DFT results

According to r2SCAN, α-tungsten monocarbide has a conventional cell volume (2 atoms) of 20.93 Å³ and a volume per atom of 10.46 Å³.
At the BEEF-vdW level, orthorhombic TiCuB in Cmcm shows a cell volume (Z = 4) of 132.8 Å³ and a volume per atom of 11.06 Å³.
According to PBEsol, rhombohedral NaLa2FeO6 in R-3 has a unit cell volume (hexagonal axes, 30 atoms) of 363.1 Å³.
At the r2SCAN level, trigonal Al2Ta6O11 in P-3m1 shows a volume of the unit cell of 221.5 Å³, a number of formula units Z of 1 and a volume per atom of 11.66 Å³.
According to PBEsol, hexagonal ZrPtGe in P63mc has a unit-cell volume (Z = 2) of 104.8 Å³ and a volume per atom of 17.47 Å³.
At the PBEsol level, tetragonal ZrIr6Al in P4/mmm shows a cell volume of 116.7 Å³ and a number of atoms in the cell of 8.
According to PBE0, cubic CsLuF4 in Fd-3m has a unit cell volume (96 atoms) of 1678 Å³.
At the PET-MAD-S 1.6 (machine-learned potential) level, rhombohedral GaAlP2 in R3m shows a unit cell volume (hexagonal axes) of 244.5 Å³ and a number of formula units Z of 3.
According to r2SCAN+U, monoclinic CrVF8 in P21/c has a volume of the conventional unit cell (Z = 4) of 541.2 Å³.
At the r2SCAN+U+rVV10 level, monoclinic sodium nickel dioxide shows a unit cell volume (8 atoms) of 77.76 Å³ and a volume per atom of 9.720 Å³.
According to PBE, hexagonal Mg3Mn6Ge5 in P63/m has a volume of the unit cell of 452.5 Å³, a number of atoms in the cell of 28 and a volume per atom of 16.16 Å³.
According to r2SCAN, orthorhombic BaMn3S4 in Pbcm has a unit cell volume (Z = 4) of 811.2 Å³.